Q: What does DFT-r2SCAN give for a (110)-oriented AlBMgO₄ surface [Pnma, No. 62] (terminated by BO over 2 O and O, from the bulk band edges)?
A: The surface ionization potential (IP) is 8.1 eV.

Q: What does HISS give for a sheet of AsS₆Sb₃ [Pmc2₁, No. 26] (1L nanosheet) (remark: doubtful)?
A: The surface ionization potential (IP) is 6.3 eV.

Q: What does DFT-r2SCAN give for a (123)-oriented AlO₄P surface [P4₂/m, No. 84]?
A: The surface ionization potential (IP) is 7.0 eV.

Q: What does r2SCAN+rVV10 give for a (100)-oriented Ba₂FeS₅Sb surface [Pnma, No. 62] (terminated by S over Sb, from the bulk band edges)?
A: The surface ionization potential (IP) is 5.8 eV.

Q: What does DFT-PBEsol give for a sheet of BiClTe [P6₃mc, No. 186] (2L) (remark: doubtful)?
A: The surface ionization potential (IP) is 5.1 eV.

Task: estimate the DFT-HSE06 result for a (010)-oriented S₃Sb₂ surface [P1̄, No. 2] (terminated by S over S and Sb, from the bulk band edges).
Answer: surface ionization potential (IP) 6.6 eV

Task: estimate the DFT-r2SCAN result for a (010)-oriented MgS₄Ta₂ surface [Imm2, No. 44] (terminated by 2 S over 2 Ta, from the bulk band edges).
Answer: surface ionization potential (IP) 5.6 eV

Q: What does DFT-r2SCAN give for a (101)-oriented AgGaSe₄Zn₂ surface [I4̄2m, No. 121] (terminated by a half layer of Ag over Se, from the bulk band edges)?
A: The surface ionization potential (IP) is 5.7 eV.

Task: estimate the PBEsol+D3(BJ) result for a (001)-oriented monazite-type O₄SeSr surface (3.5 Å thick film).
Answer: surface ionization potential (IP) 7.1 eV

Q: What does DFT-r2SCAN give for a (011̄2)-oriented Nb₂O₃ surface [R3̄, No. 148] (terminated by NbO (out of NbO₂) over O (out of NbO₂) and NbO, from the bulk band edges)?
A: The surface ionization potential (IP) is 3.4 eV.

Task: estimate the r2SCAN+rVV10 result for the (001) surface of Ta2O5 [C2/m].
Answer: surface ionization potential (IP) 9.2 eV

Task: estimate the DFT-r2SCAN result for the (100) surface of Ca4O(PO4)2 [P21] (ending in Ca over CaO, 2 O and O, from the bulk band edges).
Answer: surface ionization potential (IP) 5.0 eV

Q: What does DFT-HSE06 give for a (130)-oriented HfMnO₈Sb₂ surface [Cmmm, No. 65] (terminated by a half layer of Sb over 2 O, from the bulk band edges)?
A: The surface ionization potential (IP) is 6.1 eV.

Q: What does DFT-HSE06 give for the (11-23) surface of HoAl3(BO3)4 [R32] (ending in half a plane of O over Al (out of Al2BO), B, 2 O (out of 3 O), half a plane of O, O, half a plane of B, Al, 2 O, 2 O, Al2B (out of Al2BO) and B, from the bulk band edges) (remark: 4f levels left out)?
A: The surface ionization potential (IP) is 8.7 eV.

Q: What does DFT-HSE06 give for a (001)-oriented AgGaMg₂Te₄ surface [I4̄2m, No. 121] (terminated by a half layer of Mg over 2 Te, from the bulk band edges)?
A: The surface ionization potential (IP) is 6.7 eV.

Q: What does DFT-HSE06 give for a (001)-oriented Cd₄SSeTe₂ surface [I4̄2m, No. 121] (terminated by a half layer of Cd over SeS, from the bulk band edges)?
A: The surface ionization potential (IP) is 5.8 eV.

Q: What does DFT-r2SCAN give for a (110)-oriented BeCu₂Se₄Sn surface [I4̄, No. 82] (terminated by a half layer of Se over CuBe, from the bulk band edges)?
A: The surface ionization potential (IP) is 5.6 eV.

Q: What does DFT-HSE06 give for a (001)-oriented Cl₃KMn surface [P2₁/m, No. 11] (8.0 Å thick film) (remark: not the ground state)?
A: The surface ionization potential (IP) is 6.9 eV.